Simulation summary

MACE-MPA-0 (machine-learned potential) predicts that Cs$_3$Au$_3$P$_2$ (space group R$\bar{3}$m) ([11$\bar{2}$0] axis strained by +2.25%, remaining dimensions unchanged) has a strain energy per atom of -0.118 meV atom⁻¹ and a uniaxial stress (+ tensile, − compressive) of 0.011 GPa.
r²SCAN gives Y$_2$LuAlO$_6$ (space group R$\bar{3}$) (-1% biaxial strain parallel to (10$\bar{1}$0)) a strain energy per atom of 2.190 meV atom⁻¹ and a direction-averaged in-plane stress σ$_{ip}$ (positive for tension) of -2.938 GPa.